Q: What does LDA give for CaZnCdWO6 (R3)?
A: The heat of formation is -2.3 eV/atom.

Q: What does r2SCAN give for monoclinic Ag3HfBr2F6 (C2/m, No. 12)?
A: The unscreened plasma frequency is 1.07 eV, the √⟨v_F²⟩ is 1.53 ×10⁵ m/s, the resistivity–mean free path product (ρλ) is 72.3 ×10⁻¹⁶ Ω m², the minimum plasma energy ħω_p is 0.70 eV, the largest principal plasma frequency is 1.37 eV and the ρ × λ (best axis) is 46.9 ×10⁻¹⁶ Ω m².

Q: What does PBEsol give for a neutral nitrogen vacancy defect in tetragonal Mg2YSnN (P4/mmm, No. 123) (30-atom host supercell)?
A: The density of states within about 0.4 eV of the Fermi energy is 0.207 states/eV per atom.

Q: What does r2SCAN give for La2Pt4CuGe3 (P-4m2)?
A: The ε2 at 3 eV excluding the intraband (Drude) term is 10 and the ε2 at 5 eV excluding the intraband (Drude) term is 8.2.

Task: estimate the r2SCAN with HSE06 band edges result for the scandium self-interstitial in perovskite yttrium orthoscandate (Δμ at the growth limit of lowest defect ΔHf) (remark: further charges may be stable).
Answer: formation energy at the VBM for charge state +3 -8.09 eV, formation energy at the VBM for charge state +2 -3.85 eV and formation energy at the VBM for charge state 0 6.02 eV

Q: What does r2SCAN+rVV10 give for triclinic TlHg2Cl4 (P1, No. 1)?
A: The convex hull distance ΔE_hull is 64 meV/atom, the cohesive energy Ec is 2.18 eV/atom, the mass density is 6.11 g/cm³ and the formation energy per atom including spin-orbit coupling is -0.846 eV/atom.

Q: What does r2SCAN give for tetragonal Mn2RuRh (P4/mmm, No. 123)?
A: The compression modulus is 196 GPa.

Q: What does r2SCAN give for orthorhombic Ag2BAsS4 (Pmn21, No. 31)?
A: The NN B–S separation is 1.90 Å, the NN As–S separation is 2.27 Å and the NN Ag–S separation is 2.50 Å.

Task: estimate the HSE06 result for hexagonal Ca4CuP3 (P63/mmc, No. 194).
Answer: calculated smallest valence-to-conduction band separation at the same k-point 1.82 eV and calculated Eg^SOC 1.25 eV

Q: What does r2SCAN give for rhombohedral LaMg2Ag2Sn2 (R-3m, No. 166)?
A: The small-sphere absorption in water over the 400–700 nm range is 11 μm²/μm³ and the small-sphere absorption in water over the 700–1350 nm range is 4.7 μm²/μm³.

Q: What does r2SCAN+U give for spinel cobalt(II) chromite (Fd-3m, No. 227)?
A: The stiffness coefficient c11 is 277 GPa, the stiffness coefficient c12 is 159 GPa and the stiffness coefficient c44 is 103 GPa.

Task: estimate the rVV10+SOC result for tetragonal EuRuAs (P4/nmm, No. 129).
Answer: net spin moment 2.4 μB/atom

Task: estimate the r2SCAN+rVV10 result for I4/mmm VNi3(112) on Pna21 MgGeN2(100) (remark: this method failed a lab check: work of separation).
Answer: work of separation (WoS) 3.13 J/m²

Task: estimate the r2SCAN result for rhombohedral CaPb2Sb2 (R-3m, No. 166).
Answer: mass density 6.89 g/cm³, ΔE vs. competing phases -50 meV/atom, cohesive energy Ec 3.08 eV/atom and N(EF) 0.04 per eV per atom

Q: What does HSE06 give for orthorhombic ordered AlSe0.5S0.5 (Cmmm, No. 65) ((1,1) superlattice)?
A: The mass density is 3.681 g/cm³, the average nearest-neighbor distance is 2.393 Å, the a-axis lattice constant is 5.297 Å, the b is 10.61 Å, the lattice constant c is 5.297 Å and the mean separation ⟨d⟩ between sulfur and its 5 closest neighbors is 2.607 Å.

Task: estimate the r2SCAN result for tetragonal Pt2RhSb (P4/mmm, No. 123).
Answer: ε2 at 0.5 eV excluding the intraband (Drude) term 26, ε2 at 0.75 eV excluding the intraband (Drude) term 27, ε2 at 1 eV excluding the intraband (Drude) term 18, ε2 at 1.25 eV excluding the intraband (Drude) term 15, ε2 at 1.5 eV excluding the intraband (Drude) term 22 and ε2 at 2 eV excluding the intraband (Drude) term 40